Calculated properties

Formula; Symmetry; Case; Theory; Remark; Result
Ba3Rh2Sn3; Cmcm; -; r²SCAN; -; ρλ along the worst axis 50.3 ×10⁻¹⁶ Ω m²
SrS; Pm-3m; -; r²SCAN; -; "Pugh's ratio B/G 2.35; longitudinal speed of sound 4.66 km s⁻¹; S-wave velocity VS 2.43 km s⁻¹; mean acoustic wave velocity 2.72 km s⁻¹; Debye temperature TD 279 K; minimum phonon thermal conductivity 0.63 W/m-K"
β-Si3N4; P63/m; C on Si's site next to Ge on Si's site; HSE06; shallow levels aren't counted; highest stable q 1 e
BeAl3As3Te (010) surface; Pmn2_1; -; r²SCAN; -; surface ionization energy 5.41 eV
Mg2Ru2In; Cmmm; -; r²SCAN; -; density of states at the Fermi level 0.35 per eV per atom
LiAlO2; P4_12_12; -; revPBE; -; calculated VBM–CBM gap 4.61 eV
CsNiAsO4; R-3; -; r2SCAN+U; -; magnetic moment 0.00 μB per atom
BAsSe4; I-4; -; r2SCAN+rVV10; -; enthalpy of formation -0.07 eV per atom